| Crystal | Space group | Theory | Absolute value of eQV_zz/h at the magnesium nucleus [MHz] | Mg NQR frequency ν_NQR (highest line) [MHz] | Principal component of the electric field gradient at the gallium site [×10²¹ V/m²] | EFG asymmetry parameter η at the Ga site | Absolute value of eQV_zz/h at the gallium nucleus [MHz] | Ga NQR frequency ν_NQR (highest line) [MHz] |
|---|---|---|---|---|---|---|---|---|
| ScMgAu2Ga2 | P-3m1 | r2SCAN | 3.26 | 0.978 | 14.2 | 0.00 | 58.8 | 29.4 |